Calculated properties

## La4Zn3Si5 in P-6m2
r2SCAN results
mean Bader charge on lanthanum atoms: 1.46 e
mean Bader charge on zinc atoms: -0.40 e
mean Bader charge on silicon atoms: -0.92 e

## Tl2Cu2S3 in Pnma
r2SCAN results
mean Bader charge on thallium atoms: 0.74 e
mean Bader charge on copper atoms: 0.52 e
mean Bader charge on sulfur atoms: -0.84 e

## K2ZnCl4 in Pna2_1
r2SCAN+rVV10 results
mean Bader charge on potassium atoms: 0.88 e
mean Bader charge on zinc atoms: 1.15 e
mean Bader charge on chlorine atoms: -0.73 e

## RbLiU2Se5 in I4/mcm
r2SCAN+rVV10 results
mean Bader charge on rubidium atoms: 0.81 e
mean Bader charge on lithium atoms: 0.88 e
mean Bader charge on uranium atoms: 1.95 e
mean Bader charge on selenium atoms: -1.12 e

## BaLaAs2Se6 in P2_1/c
r2SCAN+rVV10 results
mean Bader charge on barium atoms: 1.46 e
mean Bader charge on lanthanum atoms: 1.84 e
mean Bader charge on arsenic atoms: 0.60 e
mean Bader charge on selenium atoms: -0.75 e

## CaHfO3 in Imma
r2SCAN results
mean Bader charge on calcium atoms: 1.61 e
mean Bader charge on hafnium atoms: 2.69 e
mean Bader charge on oxygen atoms: -1.43 e

## MnTiTe4 in P2/m
r2SCAN+rVV10 results
mean Bader charge on manganese atoms: 0.86 e
mean Bader charge on titanium atoms: 1.50 e
mean Bader charge on tellurium atoms: -0.59 e

## TiVRhAl in F-43m
r2SCAN results
mean Bader charge on titanium atoms: 1.28 e
mean Bader charge on vanadium atoms: 0.37 e
mean Bader charge on rhodium atoms: -2.75 e
mean Bader charge on aluminum atoms: 1.10 e

## Ba4PtO in Cmcm
r2SCAN results
mean Bader charge on barium atoms: 0.80 e
mean Bader charge on platinum atoms: -1.73 e
mean Bader charge on oxygen atoms: -1.49 e

## Ti2Mn3Al in P4/mmm
r2SCAN results
mean Bader charge on titanium atoms: 1.04 e
mean Bader charge on manganese atoms: -0.81 e
mean Bader charge on aluminum atoms: 0.36 e

## Mg3CrH7 in Cmcm
r2SCAN results
mean Bader charge on magnesium atoms: 1.65 e
mean Bader charge on chromium atoms: 0.36 e
mean Bader charge on hydrogen atoms: -0.76 e

## TlCaInSe3 in Cmcm
r2SCAN+rVV10 results
mean Bader charge on thallium atoms: 0.61 e
mean Bader charge on calcium atoms: 1.49 e
mean Bader charge on indium atoms: 1.00 e
mean Bader charge on selenium atoms: -1.04 e